Computed values

r2SCAN+rVV10 gives monolayer MoSi2N4 on Au(111) a unrelaxed work of separation of 0.490 J/m², a spacing of 3.176 Å, a work function of the contact of 5.316 eV and a change of vacuum level on adding the sheet of -0.988 eV. HSE06+SOC predicts that p-type carriers in AlHg2AgSe4 (space group I-42m, No. 121) has a highest power factor over relaxation time (300 K) of 14 ×10¹⁰ W/(m K² s), a highest power factor over relaxation time (600 K) of 37 ×10¹⁰ W/(m K² s) and a highest power factor over relaxation time (900 K) of 53 ×10¹⁰ W/(m K² s). r2SCAN with HSE06 band edges gives a Cl-on-O substitution in ordered Hf0.25Zr0.75O2 (space group I-42m, No. 121) (site 8i at 0.25 0.25 0.85) an emission width at 300 K (hole capture at charge -1) of 0.55 eV. r²SCAN gives Ta4Zr2C3As3 (space group C2/c, No. 15) an electrons per atom (filled shells, Zr 4d) of 3.0, an electrons per atom (filled shells, Ta 5d) of 3.9, a band centre from the Fermi level (filled shells, Ta 5d) of -3.77 eV, an electrons per atom (filled shells, C 2p) of 3.3, a band centre from the Fermi level (filled shells, C 2p) of -4.57 eV and an electrons per atom (filled shells, As 4s) of 1.5. r²SCAN gives G-phase Ni16Ti6Si7 a volume of 11.8 Å³ per atom. r2SCAN+rVV10 gives C6H8CdI2N4 (space group C2/c) a theoretical least direct gap with spin-orbit coupling of 3.94 eV. r2SCAN+rVV10 gives Cs2S2 (space group P41212, No. 92) an energy above hull of 12 meV/atom, a cohesive energy of 3.08 eV/atom and a density of 3.33 g/cm³. Measurements on Cs2S2 (Immm) find a density of 3.83 g/cm³. SevenNet-0 (machine-learned potential) predicts that OsP4 (space group C2221, No. 20) has an energy of formation of -0.44 eV per atom. r2SCAN+rVV10 gives SnRaNa2S4 (space group I-42m, No. 121) a field gradient Vzz (Na) of 1.88 ×10²¹ V/m², a field gradient's asymmetry (Na) of 0.00, a quadrupole coupling size (Na) of 4.72 MHz, a highest NQR line (Na) of 2.36 MHz, a field gradient Vzz (Ra) of -10.1 ×10²¹ V/m² and a field gradient's asymmetry (Ra) of 0.00. HSE06+SOC predicts that p-type carriers in monoclinic Ag2CO3 has a Seebeck coefficient at 600 K (doping 1e+18 per cm³) of 710 μV/K, a Seebeck coefficient at 600 K (doping 1e+19 per cm³) of 512 μV/K, a Seebeck coefficient at 600 K (doping 1e+20 per cm³) of 316 μV/K and a Seebeck coefficient at 600 K (doping 1e+21 per cm³) of 131 μV/K. r²SCAN predicts that an ordered Sr0.25Ca5.75TiO8(001) slab (space group Cmmm, No. 65) has a surface energy of 0.68 J/m². r²SCAN gives CuSnP2O8 (space group P21/m, No. 11) an elastic constant (C46) of 12.8 GPa.